First-principles data

1. MgHgSe2 in P3m1: r2SCAN+rVV10 shifted to the HSE06 gap n(0) 2.57, ε_inf 6.62, refractive index at 589 nm 2.70, long-wavelength birefringence 0.070, Δn(589 nm) 0.049, direct absorption onset at α = 1 μm⁻¹ 1.17 eV